Calculated properties

Formula	Symmetry	Case	Functional	Remark	Result
MgInGaTe4	I-4	-	r²SCAN+SOC	-	intrinsic Seebeck coefficient at 900 K with DOS scattering -39 μV/K
Cs2Ge3O9Zr	P63/m, No. 176	-	r2SCAN meta-GGA	-	average Bader volume of Cs 34.5 Å³; average Bader volume of Zr 10.1 Å³; average Bader volume of Ge 7.9 Å³; average Bader volume of O 16.6 Å³
AlV4Zn	P4/mmm, No. 123	-	r2SCAN meta-GGA	-	magnitude of the Al quadrupole coupling constant 5.32 MHz; maximum aluminum nuclear quadrupole resonance (NQR) frequency 1.60 MHz
Cl6CrK2Pb	P-1, No. 2	-	HSE06 hybrid DFT	-	calculated smallest direct gap 2.79 eV; calculated E_g^SOC 2.71 eV
InMgS4Y	Imma, No. 74	free holes	r²SCAN+SOC	The undoped crystal's own electrons and holes change the coefficient by 10 μV/K or more up to 10¹⁸ per cm³ at 900 K, and the second set's often at heavier doping and lower temperature too. Those values hang on the gap, and on giving electrons and holes the same relaxation time. r2SCAN usually makes a gap too narrow. HSE06 gives these bands a gap of 1.69 eV	largest ratio of power factor to scattering time at room temperature 14 ×10¹⁰ W/(m K² s); largest ratio of power factor to scattering time at 600 K 35 ×10¹⁰ W/(m K² s); largest ratio of power factor to scattering time at 900 K 49 ×10¹⁰ W/(m K² s)
BiRb2S4Y	P2/m, No. 10	-	DFT (PBEsol)	-	V/N 27.2 A^3/atom
Ba2H3NO6	P-62m, No. 189	-	r2SCAN meta-GGA	-	powder SHG coefficient 0.11 pm/V; maximum SHG coefficient d for parallel pump and harmonic polarizations 0.16 pm/V; nonlinear optical Miller delta δ_M 0.020 pm/V
Cl7ScTl4	C2/m, No. 12	-	r²SCAN+rVV10	-	effective hole mass parallel to b 1.2 mₑ; hole effective mass at 23° from [101] 1.3 mₑ; hole effective mass m_h* at 28° from [001] 5.3 mₑ
GaAs0.5625Sb0.4375/Al0.4375Ga0.5625P0.5625Sb0.4375 heterojunction (substrate: InP(001))	-	-	HSE06+SOC	-	E_v(GaAs0.5625Sb0.4375) - E_v(Al0.4375Ga0.5625P0.5625Sb0.4375) 0.282 eV; calculated energy gap of GaAs0.5625Sb0.4375 0.690 eV; calculated energy gap of Al0.4375Ga0.5625P0.5625Sb0.4375 1.205 eV
C2MnMo3	Pc, No. 7	-	r2SCAN meta-GGA	-	magnetic moment per atom 0.00 μB/atom
CeO8PbV2	I-4m2, No. 119	-	r2SCAN meta-GGA	-	ab-plane hole mass 1.5 mₑ; hole effective mass along [001] 0.97 mₑ
GaNaS4Zn2	I-42m, No. 121	-	r2SCAN meta-GGA	-	electron mass m* in the basal (ab) plane 0.23 mₑ; electron effective mass along [001] 0.24 mₑ